First-principles data

BaGa2ZrCl8 (No. 10) / r²SCAN / r²SCAN bandgap excluding SOC: 2.28 eV
Na4TlCl5 (No. 71) / r²SCAN / r²SCAN bandgap excluding SOC: 3.35 eV
KCdAuS2 (No. 13) / r²SCAN / r²SCAN bandgap excluding SOC: 2.41 eV
Cd2BrCl3 (Pm) / r²SCAN / r²SCAN bandgap excluding SOC: 3.75 eV
C16H10O5 (Pc) / r²SCAN / r²SCAN bandgap excluding SOC: 3.53 eV
WN2 (P6422) / r²SCAN / r²SCAN bandgap excluding SOC: 1.13 eV
Rb2HgO2 (No. 139) / r²SCAN / r²SCAN bandgap excluding SOC: 2.58 eV
SrLa4ON4 (I4/m) / r²SCAN / r²SCAN bandgap excluding SOC: 0.82 eV